| compound | symmetry | method | interband ε2 (0.5 eV) | interband ε2 (0.75 eV) | interband ε2 (1 eV) | interband ε2 (1.25 eV) | interband ε2 (1.5 eV) | interband ε2 (2 eV) |
|---|---|---|---|---|---|---|---|---|
| Ba₂Pt₆SnB | R3̄m | r2SCAN meta-GGA | 51 | 36 | 34 | 35 | 28 | 18 |
| NiZn2Ga | P63/mmc | r2SCAN meta-GGA | 20 | 8.4 | 8.4 | 11 | 13 | 21 |